Computed values

At the vdW-DF-cx level, WMo₈ [No. 139] (+2.4% isotropic strain within the (100) plane) shows a density of states N(E) averaged over approximately E_F ± 0.2 eV of 0.639 states/eV per atom.
At the WC level, ZrIr₂Au [No. 123] shows a density of states N(E) averaged over approximately E_F ± 0.2 eV of 0.750 states/eV per atom and a mean Fermi speed of 3.448 10⁵ m/s.
According to LAK, Sn₃Be₂Se₃Te₂ [No. 160] (at 4 gigapascals) has a density of states N(E) averaged over approximately E_F ± 0.2 eV of 0.284 states/eV per atom.
At the PBEsol+SOC level, B2 IrAl shows a density of states N(E) averaged over approximately E_F ± 0.2 eV of 0.247 states/eV per atom.
At the r2SCAN level, Sc₃C [No. 166] shows a density of states N(E) averaged over approximately E_F ± 0.2 eV of 1.247 states/eV per atom, a mean Fermi speed of 1.550 10⁵ m/s, a Drude plasma energy ħω_p averaged over directions of 2.436 eV, an intraband plasma frequency ω_p (E ∥ ab) of 2.627 eV, an intraband plasma frequency ω_p (E ∥ c) of 2.000 eV and an orientation-averaged ρλ product of 15.09 10⁻¹⁶ Ω m².
According to HSE06, Y4PAsBi2 [P2/m] has a density of states N(E) averaged over approximately E_F ± 0.2 eV of 0.107 states/eV per atom.
According to r²SCAN+rVV10, La₅Ag [No. 123] (+1% isotropic strain within the (110) plane) has a density of states N(E) averaged over approximately E_F ± 0.2 eV of 1.335 states/eV per atom, a ΔE vs. the undeformed cell of 0.971 meV per atom and a mean biaxial stress (tension positive) of 0.380 GPa.
At the MS-B86bl level, A15 Ti₃Pt (+1% isotropic strain within the (111) plane) shows a density of states N(E) averaged over approximately E_F ± 0.2 eV of 1.218 states/eV per atom, a ΔE vs. the undeformed cell of 1.785 meV per atom and a mean biaxial stress (tension positive) of 2.235 GPa.